Computed values

We ran r2SCAN+rVV10 on Au5Ge2As3 (space group P1) and found that its unit cell volume is 819.2 Å³, its number of atoms in the cell is 40 and its volume per atom is 20.48 Å³.
When Dy₃Zn₃Si₂Ge (space group P6̄2m, #189) is calculated with DFT (PBEsol), the unit cell volume (9 atoms) is 169.3 Å³.
When ordered Hf₀.₅Ti₀.₅Si₂ (space group Amm2, #38) is calculated with PET-OMAD-S (machine-learned potential), the unit cell volume is 178.9 Å³ and the number of atoms in the cell is 12.
We ran DFT (PBE) on CdBeSeTe (space group P3m1) and found that its unit cell volume (Z = 1) is 104.1 Å³.
We ran PBE+U on GdAuAs (space group Pnma) and found that its unit cell volume (12 atoms) is 260.6 Å³.
When ZrHfO₄ (space group P4̄m2, #115) is calculated with rev-vdW-DF2, the unit cell volume is 66.62 Å³ and the number of formula units Z is 1.
We ran DFT (r2SCAN) on V₄MoS₄ (space group I4/m, #87) and found that its unit cell volume (Z = 2) is 269.8 Å³.
When Au5Ag (space group P-6m2) is calculated with vdW-DF-cx, the unit cell volume (6 atoms) is 102.4 Å³.
When Sr₂GaSbS₅ (space group Pnma, #62) is calculated with r2SCAN+rVV10, the unit cell volume is 883.1 Å³, the number of atoms in the cell is 36 and the volume per atom is 24.53 Å³.
We ran DFT (PBE) on ScAgO₃ (space group P6₃cm, #185) and found that its unit cell volume (30 atoms) is 379.6 Å³ and its volume per atom is 12.65 Å³.
We ran optB88-vdW on Cd₃S₂Te (space group C2/m, #12) and found that its unit cell volume (24 atoms) is 574.6 Å³.
When Ruddlesden-Popper Sr₂ZrO₄ (space group I4/mmm, #139) is calculated with rigid-ion Morse (force field), the unit cell volume (Z = 2) is 221.7 Å³ and the volume per atom is 15.84 Å³.
When NiCu4Ag4 (space group I4/mmm) is calculated with hybrid DFT (HSE06), the unit cell volume is 258.9 Å³ and the number of formula units Z is 2.
When NiPdAuZn₃ (space group I4/mmm, #139) is calculated with SevenNet-0 (machine-learned potential) (remark: doubtful: it relaxed to a cell whose proportions differ from the given one's by over 8%), the unit cell volume (Z = 4) is 342.0 Å³.
We ran DFT (LDA) on GeSi₃ (space group I4̄2d, #122) and found that its unit cell volume is 325.2 Å³, its number of formula units Z is 4 and its volume per atom is 20.32 Å³.
We ran DFT (r2SCAN) on YCuSn (space group P63mc) and found that its unit cell volume (Z = 2) is 129.0 Å³.
When Hg2Mg4S3Se3 (space group P3m1) is calculated with MACE-MPA-0+D3(BJ) (machine-learned potential), the unit cell volume is 305.4 Å³, the number of atoms in the cell is 12 and the volume per atom is 25.45 Å³.
When Ni2InSb3 (space group P1) is calculated with r2SCAN+rVV10, the unit cell volume (Z = 13) is 1772 Å³.
We ran optB88-vdW on Hg₈SSe₃Te₄ (space group C2/m, #12) and found that its unit cell volume is 863.5 Å³ and its number of formula units Z is 2.
We ran DFT (LDA) on zinc-blende GaP (space group F4̄3m, #216) and found that its unit cell volume (Z = 4) is 159.2 Å³.
We ran DFT (r2SCAN) on Li3VO4 (space group Pmn21) and found that its unit cell volume (16 atoms) is 167.5 Å³.
We ran DFT (LDA) on CuSnO2 (space group I4mm) and found that its unit cell volume is 118.9 Å³ and its number of formula units Z is 2.
We ran DFT (r2SCAN) on NaCeBe2H8 (space group R-3) and found that its unit cell volume (hexagonal axes, Z = 3) is 353.9 Å³.
We ran PET-OMat-S (machine-learned potential) on Hf₃Fe₆Sn₂C (space group P3̄m1, #164) and found that its unit cell volume is 166.6 Å³, its number of formula units Z is 1 and its volume per atom is 13.89 Å³.
When ScTa₅ (space group P6̄2m, #189) is calculated with hybrid DFT (HSE06), the unit cell volume is 116.1 Å³, the number of formula units Z is 1 and the volume per atom is 19.36 Å³.
We ran hybrid DFT (HSE06) on Ba₂Si (space group Fm3̄m, #225) and found that its unit cell volume is 511.3 Å³ and its number of atoms in the cell is 12.
We ran r2SCAN+rVV10 on Na2Mg(SO3)2·2H2O (space group P-1) and found that its unit cell volume (17 atoms) is 188.4 Å³.
When CClN (space group R3m) is calculated with HSE06+D3, the unit cell volume (hexagonal axes) is 191.8 Å³ and the number of formula units Z is 3.
We ran DFT (r2SCAN) on K₄Mn₃FeTe₈ (space group C2, #5) and found that its unit cell volume is 1065 Å³ and its number of atoms in the cell is 32.
We ran DFT (r2SCAN) on Ag3Ir(CN)6 (space group Cm) and found that its unit cell volume is 674.2 Å³, its number of formula units Z is 2 and its volume per atom is 21.07 Å³.
We ran MACE-MPA-0 (machine-learned potential) on ordered Zr₀.₂₅Ti₀.₇₅S₂ (space group C222, #21) and found that its unit cell volume (24 atoms) is 507.2 Å³.
When CaFe₂S₄ (space group Cccm, #66) is calculated with DFT (r2SCAN), the unit cell volume (Z = 4) is 598.9 Å³ and the volume per atom is 21.39 Å³.